First-principles data

Calculations on Ca_V in A15 V3Pd (16.7% Ca-doped) with GGA-PBEsol yield an average distance from the dopant site to its 14 nearest neighbors of 2.877 Å and a volumetric strain based on volume per atom of 10.30 %.